Calculated properties

With SevenNet-l3i5 (machine-learned potential), we obtain for PrAu2Al2 (space group P4/nmm) a volume of the unit cell of 208.4 Å³, a number of formula units Z of 2 and a volume per atom of 20.84 Å³.

Calculations on Cu4Ge3SiO12 (space group Pmm2) with r2SCAN+rVV10 yield a volume of the unit cell (20 atoms) of 231.8 Å³ and a volume per atom of 11.59 Å³.

Calculations on As4Se3 (space group R-3m) with sX-LDA yield a volume of the unit cell (hexagonal axes) of 446.5 Å³, a number of formula units Z of 3 and a volume per atom of 21.26 Å³.

Calculations on Sr3Th2UN6 (space group C2/m) with r²SCAN yield a volume of the unit cell of 419.8 Å³ and a number of formula units Z of 2.

Calculations on Ga2Se3S2 (space group Cm) with PET-OMAD-S (machine-learned potential) yield a volume of the unit cell of 315.0 Å³ and a number of formula units Z of 2.

With r2SCAN+rVV10, we obtain for AgZn2Cl5 (space group Cmcm) a volume of the unit cell (Z = 4) of 821.1 Å³ and a volume per atom of 25.66 Å³.

With r2SCAN+U, we obtain for Ni2FeSbO6 (space group R3) a volume of the unit cell (hexagonal axes) of 316.5 Å³ and a number of formula units Z of 3.

Calculations on BaHfAs2O8 (space group P-3m1) with r²SCAN yield a volume of the unit cell of 194.3 Å³ and a number of atoms in the cell of 12.

With r2SCAN+U, we obtain for FeGaO3 (space group P63/mmc) a volume of the unit cell (10 atoms) of 105.1 Å³.

Calculations on Pd4NiIn5 (space group P4/mmm) with PET-OMat-S (machine-learned potential) yield a volume of the unit cell of 176.0 Å³ and a number of formula units Z of 1.

With r²SCAN, we obtain for Yb2AlGe3 (space group Pnma) a volume of the unit cell of 513.4 Å³ and a number of atoms in the cell of 24.

With r²SCAN, we obtain for TiZr3N4 (space group I4/mmm) a volume of the unit cell of 184.0 Å³ and a number of formula units Z of 2.

With r2SCANh, we obtain for SrPbTi2O6 (space group P4mm) a volume of the unit cell (10 atoms) of 122.0 Å³ and a volume per atom of 12.20 Å³.

Calculations on wolframite-type gallium tantalate with MACE-MPA-0 (machine-learned potential) yield a volume of the unit cell of 131.9 Å³ and a number of atoms in the cell of 12.

Calculations on PtAu (space group P4/mmm) with SCAN yield a volume of the unit cell (2 atoms) of 31.76 Å³.

With r2SCAN+rVV10, we obtain for Na3SbTe4 (space group I-43m) a volume of the unit cell of 508.5 Å³ and a number of formula units Z of 2.